Computed values

r²SCAN run on Co3Ir [Pmm2, orthorhombic] finished: magnetic moment = 1.52 μB/atom
r²SCAN+U run on BaCr2(P2O7)2 [P-1] finished: energy above hull = 0.0 meV/atom, density = 3.54 g/cm³
r²SCAN+rVV10 run on CuRe2(NH3)4O8 [P-1] finished: energy above hull = 11 meV/atom, cohesive energy = 4.28 eV/atom, density = 3.83 g/cm³, formation energy with spin-orbit coupling = -0.936 eV/atom
r²SCAN with HSE06 band edges run on CaCuN [P42/mmc, tetragonal], antisite copper on the calcium sublattice, at the allowed chemical potentials that minimize its formation energy finished: formation energy with Fermi level in mid gap = 3.08 eV
HSE run on NH4CsCl2 [I41/amd, tetragonal] finished: theoretical least direct gap = 5.83 eV, theoretical band gap with spin-orbit coupling = 5.77 eV
r²SCAN+rVV10 run on C10H20MgO12 [P-1] finished: electron effective mass = 2.30 m_e
PET-OMAD-S (machine-learned potential) run on Mo2CoB2 [Immm], +0.5% biaxial strain in the (001) plane finished: lowest optical phonon at the zone centre (negative if imaginary) = 205.6 cm⁻¹
r²SCAN+rVV10 run on Pm-3m YPt3(111) on P-3m1 SrMg2As2(0001) (remark: this method failed a lab check: work of separation) finished: work of separation = 1.75 J/m²